Q: What does r2SCAN meta-GGA give for PbCd2SSe2 (space group P3m1)?
A: The mh* (harmonic average over directions) is 0.461 m₀.

Q: What does r2SCAN meta-GGA give for ZrSi2C3 (space group Imm2)?
A: The mh* (harmonic average over directions) is 0.813 m₀.

Task: estimate the rev-vdW-DF2 result for As2S2Se (space group R3m) (remark: doubtful).
Answer: mh* (harmonic average over directions) 0.554 m₀

Task: estimate the DFT (PBEsol) result for NaIn2SbTe2 (space group I-4m2) (remark: doubtful: the gap is so narrow that the bands may be inverted).
Answer: mh* (harmonic average over directions) 0.154 m₀

Task: estimate the HSE06 hybrid DFT result for 3R-LaCuO2 ((11-20) biaxial strain, ε = -3%) (remark: doubtful).
Answer: mh* (harmonic average over directions) 2.167 m₀

Task: estimate the DFT (PBEsol) result for CuPS3 (space group P42/mnm) (P = 3 GPa).
Answer: mh* (harmonic average over directions) 1.228 m₀

Q: What does r2SCAN meta-GGA give for La3Ag3Sb4 (space group I-43d)?
A: The mh* (harmonic average over directions) is 0.536 m₀.

Q: What does MS0 give for CsAgS (space group P-6m2)?
A: The mh* (harmonic average over directions) is 0.395 m₀.

Task: estimate the DFT (PBEsol) result for MgIn2PbCl6 (space group R3) (remark: doubtful).
Answer: mh* (harmonic average over directions) 4.180 m₀

Q: What does HSE06 hybrid DFT give for Cs2CaMgBi2 (space group P-4m2)?
A: The mh* (harmonic average over directions) is 0.645 m₀.

Task: estimate the mBJ result for M'-LuTaO4 (space group P2/c) (-1% biaxial strain in the (100) plane) (remark: doubtful).
Answer: mh* (harmonic average over directions) 2.529 m₀

Task: estimate the MGGAC result for KNaCdSnS4 (space group C2) (remark: doubtful).
Answer: mh* (harmonic average over directions) 2.980 m₀

Q: What does LDA+U give for Cu3Al2GaS6 (space group C2/m) (remark: doubtful)?
A: The mh* (harmonic average over directions) is 0.601 m₀.

Q: What does DFT (PBEsol) give for Sc3GaAl2N6 (space group P-3m1)?
A: The mh* (harmonic average over directions) is 0.637 m₀, the isotropic shear modulus μ (Hill approximation) is 138.7 GPa, the E_Hill is 346.0 GPa, the C11 is 457.6 GPa and the C12 is 132.0 GPa.

Task: estimate the DFT (PBEsol) result for CaS2O5 (space group C2/c) (at the lattice parameters of CaSe2O5).
Answer: mh* (harmonic average over directions) 4.122 m₀

Q: What does rVV10 give for NbSe2Cl2 (space group P-1)?
A: The mh* (harmonic average over directions) is 2.128 m₀.

Q: What does MGGAC give for Cd3SnTe4 (space group I-42m)?
A: The mh* (harmonic average over directions) is 0.663 m₀.

Task: estimate the DFT (PBEsol) result for La2TeSeHF (space group Imm2) (remark: doubtful).
Answer: mh* (harmonic average over directions) 0.748 m₀

Task: estimate the SOGGA result for CsRhS2 (space group R-3m).
Answer: mh* (harmonic average over directions) 0.999 m₀

Task: estimate the r2SCAN meta-GGA result for Cs3AgGe4 (space group Pmmn).
Answer: mh* (harmonic average over directions) 0.399 m₀

Task: estimate the r2SCAN+D3(BJ) result for AlSbGa2Se4Te2 (space group R3m) (1/1 superlattice) (remark: doubtful: the gap is so narrow that the bands may be inverted).
Answer: mh* (harmonic average over directions) 0.848 m₀

Task: estimate the DFT (PBEsol) result for Mg6ZnO7 (space group I4/mmm).
Answer: mh* (harmonic average over directions) 0.825 m₀, isotropic shear modulus μ (Hill approximation) 117.4 GPa, E_Hill 284.6 GPa, C11 332.2 GPa and C12 59.84 GPa

Q: What does HSE06+D3 give for C7H6N2 (space group P21) (P = 2 GPa) (remark: doubtful)?
A: The mh* (harmonic average over directions) is 4.780 m₀.

Q: What does WC give for CdH2 (space group Pbcn)?
A: The mh* (harmonic average over directions) is 0.394 m₀.

Task: estimate the rMGGAC result for Na2LiSbSe4 (space group I-4).
Answer: mh* (harmonic average over directions) 5.545 m₀

Task: estimate the DFT (PBEsol) result for RbKNaP (space group F-43m).
Answer: mh* (harmonic average over directions) 0.382 m₀, isotropic shear modulus μ (Hill approximation) 4.66 GPa, E_Hill 12.97 GPa, C11 32.27 GPa and C12 14.02 GPa

Task: estimate the HSEsol+SOC result for C4H10NO5Re (space group Pca21) (at 0.5 GPa) (remark: doubtful).
Answer: mh* (harmonic average over directions) 7.779 m₀

Task: estimate the DFT-LDA result for Ag2GaAlO4 (space group I-4) (remark: doubtful: the gap is so narrow that the bands may be inverted).
Answer: mh* (harmonic average over directions) 2.494 m₀

Task: estimate the DFT (PBEsol) result for P2Te2O7 (space group C2/m) (remark: doubtful).
Answer: mh* (harmonic average over directions) 1.492 m₀

Q: What does PBEsol+D3 give for AuInI4 (space group I-4)?
A: The mh* (harmonic average over directions) is 0.570 m₀.

Task: estimate the rVV10 result for C12H12Cl4N2Ni (space group P-1) (remark: doubtful).
Answer: mh* (harmonic average over directions) 3.545 m₀

Task: estimate the TASK result for LiInS2 (space group P-3m1) (remark: doubtful).
Answer: mh* (harmonic average over directions) 0.657 m₀